Simulation summary

Formula	Space group	Theory	Result
SrNiPdAs$_{2}$	P4/nmm, No. 129	r²SCAN	magnitude of e²qQ/h at the Ni site 3.56 MHz; highest zero-field quadrupole resonance frequency of the Ni nuclei 1.78 MHz
ScInO3	P63/mmc	r²SCAN	magnitude of e²qQ/h at the In site 194 MHz; highest zero-field quadrupole resonance frequency of the In nuclei 32.3 MHz